compound  symmetry  functional  result
GaBN2  P2_1  r2SCAN meta-GGA  volume of the unit cell (80 atoms) 793.6 Å³
Ga2AlAs3  Cm  DFT (PBEsol)  volume of the unit cell (Z = 4) 546.4 Å³
PtPd3As  C2/m  N12  volume of the unit cell (20 atoms) 313.9 Å³; volume per atom 15.69 Å³
Li2Sr2BrCl5  P1  r2SCAN meta-GGA  volume of the unit cell (10 atoms) 257.8 Å³
CuZr2  I4/mmm  r2SCAN meta-GGA  volume of the unit cell (6 atoms) 115.9 Å³
ordered Cd0.25Zn0.75S  Amm2  SevenNet-l3i5 (machine-learned potential)  volume of the unit cell (16 atoms) 363.8 Å³
KMn6(P3O10)(P2O7)2  P21/m  r2SCAN+U  volume of the unit cell (76 atoms) 905.2 Å³; volume per atom 11.91 Å³
Ti2Ga  P6_3/mmc  PBE+D3  volume of the unit cell (Z = 2) 92.82 Å³